Formula, Space group, Theory, Remark, Formation energy per atom [eV per atom]
Sn2Ni, #64, DFT-r2SCAN, -, -0.09
Mn2TiS6, #164, DFT-HSE06, doubtful: it includes the strain energy of another functional's geometry, -0.81
Ba5P5Br3, #12, r2SCAN+rVV10, -, -1.65
Mg2B3, C2/m, RPA@r2SCAN, doubtful: the cell's symmetry or starting geometry may have kept it from a lower structure, 0.52
Al4BNSb4, #160, DFT-r2SCAN, -, 0.05
LiPt3Sr2Sb4, #115, DFT (LDA), doubtful: it includes the strain energy of another functional's geometry, -0.81
Ni3PdPt3Fe7, #99, rev-vdW-DF2, doubtful: it includes the strain energy of another functional's geometry, -0.07
C26H20Mn2N4O12P2, #2, r2SCAN+rVV10, -, -0.57
KTl3F6, I4/m, DFT-r2SCAN, -, -2.20
Pd9La2Ca, #166, DFT-r2SCAN, -, -0.69
Bi2Ag3RbCs2, #166, DFT-r2SCAN, -, -0.32
Ga12Au7Sr2, #147, DFT-r2SCAN, -, -0.37
In2Ir3NiCo, #6, DFT-r2SCAN, -, -0.08
Sr15Cu32MgO32, C2, B3LYP, -, -1.60
BaTi4N6, Cmcm, DFT-r2SCAN, -, -1.50
AgLi2LaP2, P-3m1, DFT-r2SCAN, -, -0.93